Simulation summary

PET-MAD, anharmonic (SCPH), at 300 K, on a structure that the potential relaxed and DFT didn't gives CaBi4S7 (Cm) (temperature: 300) a SCPH vibrational entropy S_vib at 300 K (MLIP) of 454 J/(mol K).